{"formula": "Ag2SbTe", "sg": "Amm2", "xc": "r2SCAN", "width of the hyperbolic region [eV]": 0.00, "average interband ε₂ between 800 and 2500 nm": 26}
{"formula": "Pd2Mg4Y", "sg": "P42/mnm", "xc": "r2SCAN", "width of the hyperbolic region [eV]": 0.00, "average interband ε₂ between 800 and 2500 nm": 55}
{"formula": "SbSe2", "sg": "R-3m", "xc": "r2SCAN+rVV10", "width of the hyperbolic region [eV]": 0.20, "average interband ε₂ between 800 and 2500 nm": 2.2}
{"formula": "Zn5Ni6La3", "sg": "Immm", "xc": "r2SCAN", "width of the hyperbolic region [eV]": 0.00, "average interband ε₂ between 800 and 2500 nm": 40}
{"formula": "Al4Au3CuSr2", "sg": "P-4m2", "xc": "r2SCAN", "width of the hyperbolic region [eV]": 0.00, "average interband ε₂ between 800 and 2500 nm": 41}
{"formula": "Os3Th7", "sg": "P63mc", "xc": "r2SCAN", "width of the hyperbolic region [eV]": 0.00, "average interband ε₂ between 800 and 2500 nm": 74}
{"formula": "Cu6Ba2As5", "sg": "I4/mmm", "xc": "r2SCAN", "width of the hyperbolic region [eV]": 0.00, "average interband ε₂ between 800 and 2500 nm": 20}
{"formula": "Cu2YNaSb2", "sg": "P-3m1", "xc": "r2SCAN", "width of the hyperbolic region [eV]": 0.34, "average interband ε₂ between 800 and 2500 nm": 4.3}
{"formula": "Mg8PtSn2", "sg": "Immm", "xc": "r2SCAN", "width of the hyperbolic region [eV]": 0.00, "average interband ε₂ between 800 and 2500 nm": 27}
{"formula": "Cu4NiY5", "sg": "P4/mmm", "xc": "r2SCAN", "width of the hyperbolic region [eV]": 0.00, "average interband ε₂ between 800 and 2500 nm": 27}
{"formula": "SnCaLiN", "sg": "I4mm", "xc": "r2SCAN", "width of the hyperbolic region [eV]": 1.38, "average interband ε₂ between 800 and 2500 nm": 9.9}
{"formula": "Zr2Au", "sg": "C2/m", "xc": "r2SCAN", "width of the hyperbolic region [eV]": 0.00, "average interband ε₂ between 800 and 2500 nm": 40}
{"formula": "Sr2Pd4BiSb3", "sg": "P-4m2", "xc": "r2SCAN", "width of the hyperbolic region [eV]": 0.00, "average interband ε₂ between 800 and 2500 nm": 37}
{"formula": "Hf2ZrRh3", "sg": "P-3m1", "xc": "r2SCAN", "width of the hyperbolic region [eV]": 0.00, "average interband ε₂ between 800 and 2500 nm": 45}
{"formula": "SrAuIn6", "sg": "P4/mmm", "xc": "r2SCAN", "width of the hyperbolic region [eV]": 0.00, "average interband ε₂ between 800 and 2500 nm": 35}
{"formula": "InAgMg", "sg": "P-62m", "xc": "r2SCAN", "width of the hyperbolic region [eV]": 0.00, "average interband ε₂ between 800 and 2500 nm": 48}
{"formula": "Ru3YB2", "sg": "P6/mmm", "xc": "r2SCAN", "width of the hyperbolic region [eV]": 0.00, "average interband ε₂ between 800 and 2500 nm": 43}
{"formula": "Zn5Pd3Ba2", "sg": "Ibam", "xc": "r2SCAN", "width of the hyperbolic region [eV]": 0.00, "average interband ε₂ between 800 and 2500 nm": 35}
{"formula": "LaPdPtIn2", "sg": "P4/nmm", "xc": "r2SCAN", "width of the hyperbolic region [eV]": 0.00, "average interband ε₂ between 800 and 2500 nm": 38}
{"formula": "BaLaZn4", "sg": "Imm2", "xc": "r2SCAN", "width of the hyperbolic region [eV]": 0.00, "average interband ε₂ between 800 and 2500 nm": 47}
{"formula": "Ga2Pt3PdLa2", "sg": "P3m1", "xc": "r2SCAN", "width of the hyperbolic region [eV]": 0.00, "average interband ε₂ between 800 and 2500 nm": 37}
{"formula": "V4GeC2Sb", "sg": "P-6m2", "xc": "r2SCAN", "width of the hyperbolic region [eV]": 0.00, "average interband ε₂ between 800 and 2500 nm": 49}
{"formula": "Hf3Ni2Cu4", "sg": "P-62m", "xc": "r2SCAN", "width of the hyperbolic region [eV]": 0.00, "average interband ε₂ between 800 and 2500 nm": 49}
{"formula": "Pd9MoMg2", "sg": "P4/mmm", "xc": "r2SCAN", "width of the hyperbolic region [eV]": 0.00, "average interband ε₂ between 800 and 2500 nm": 55}